Calculated properties

Within r2SCAN meta-GGA, Ba3PdGa3 [Cmcm] is found to have a unit cell volume of 833.0 Å³ and a number of formula units Z of 4.

CsGaSBr$_2$ [P-1, triclinic] was studied in HSE06 hybrid DFT, where its unit cell volume equals 398.7 Å³ and its number of formula units Z equals 2.

In$_3$As$_2$P [P3m1, trigonal] was studied in GFN1-xTB (tight binding), where its unit cell volume equals 165.1 Å³, its number of formula units Z equals 1 and its volume per atom equals 27.51 Å³.

Within DFT (PBE), TlAl$_2$P$_3$ [I-4m2, tetragonal] is found to have a unit cell volume of 276.6 Å³ and a number of atoms in the cell of 12.

CaRu2P2 [I4/mmm] was studied in MACE-MPA-0 (machine-learned potential), where its unit cell volume (10 atoms) equals 164.0 Å³ and its volume per atom equals 16.40 Å³.

WMo$_5$C$_6$ [P-6m2, hexagonal] was studied in OFR2, where its unit cell volume (12 atoms) equals 124.1 Å³.

Ca$_2$PbI$_6$ [P4$_2$/m, tetragonal] was studied in r2SCAN meta-GGA, where its unit cell volume (Z = 2) equals 1089 Å³ and its volume per atom equals 60.50 Å³.

Tl2Tc3Se6 [C2/c] was studied in r2SCAN meta-GGA, where its unit cell volume (88 atoms) equals 2150 Å³.

Within DFT (PBEsol), La$_2$AuZn$_3$ [Pmm2, orthorhombic] is found to have a unit cell volume of 132.3 Å³ and a number of formula units Z of 1.

Within r2SCAN+D4, Ti$_4$Nb$_2$C$_3$Cl$_6$ [C2/m, monoclinic] is found to have a unit cell volume of 481.5 Å³, a number of atoms in the cell of 30 and a volume per atom of 16.05 Å³.

antimony(III) telluride (Sb$_2$Te$_3$) [R-3m, rhombohedral] was studied in PBE+D3(BJ), where its unit cell volume (hexagonal axes, Z = 3) equals 471.7 Å³.

Within WC, ZrTaSiN [R3m, rhombohedral] is found to have a unit cell volume (hexagonal axes) of 173.8 Å³ and a number of atoms in the cell of 12.

TlNiScF$_6$ [P312, trigonal] was studied in SCAN+rVV10, where its unit cell volume equals 148.2 Å³ and its number of formula units Z equals 1.

Within PET-OMat-S (machine-learned potential), silver bismuth telluride (AgBiTe$_2$) [I-42d, tetragonal] is found to have a unit cell volume of 627.9 Å³ and a number of formula units Z of 4.

Within r2SCAN meta-GGA, Sr2Pt3 [Cmce] is found to have a unit cell volume (Z = 4) of 463.6 Å³.

cobalt fluoride (CoF$_2$) [P4$_2$/mnm, tetragonal] was studied in r2SCANh, where its unit cell volume equals 69.12 Å³ and its number of formula units Z equals 2.